MgRuGa (Pmmm) by r²SCAN → small-sphere absorption in water over the 400–700 nm range 29 μm²/μm³, small-sphere absorption in water over the 700–1350 nm range 8.4 μm²/μm³
Ba2Pd2Si (Fdd2) by r²SCAN → small-sphere absorption in water over the 400–700 nm range 21 μm²/μm³, small-sphere absorption in water over the 700–1350 nm range 4.5 μm²/μm³
YAuAl (P-62m) by r²SCAN → small-sphere absorption in water over the 400–700 nm range 16 μm²/μm³, small-sphere absorption in water over the 700–1350 nm range 4.6 μm²/μm³
MgTi2Sn (P4/mmm) by r²SCAN → small-sphere absorption in water over the 400–700 nm range 16 μm²/μm³, small-sphere absorption in water over the 700–1350 nm range 5.2 μm²/μm³
AuAlSn (C2/m) by r²SCAN → small-sphere absorption in water over the 400–700 nm range 8.8 μm²/μm³, small-sphere absorption in water over the 700–1350 nm range 2.7 μm²/μm³
ZrMnNi (Imma) by r²SCAN → small-sphere absorption in water over the 400–700 nm range 14 μm²/μm³, small-sphere absorption in water over the 700–1350 nm range 4.0 μm²/μm³
NbVPt6 (P4/mmm) by r²SCAN → small-sphere absorption in water over the 400–700 nm range 7.1 μm²/μm³, small-sphere absorption in water over the 700–1350 nm range 3.0 μm²/μm³
Mg3Pd12Sn (P4/mmm) by r²SCAN → small-sphere absorption in water over the 400–700 nm range 16 μm²/μm³, small-sphere absorption in water over the 700–1350 nm range 5.0 μm²/μm³